DFT results

* CaCe3V4O16 (calcium cerium vanadium oxide) in #115: r2SCAN+U calculated full band gap of the gapped spin channel 3.25 eV
* SrCu3Rh4O12 in Im-3: r²SCAN calculated full band gap of the gapped spin channel 0.19 eV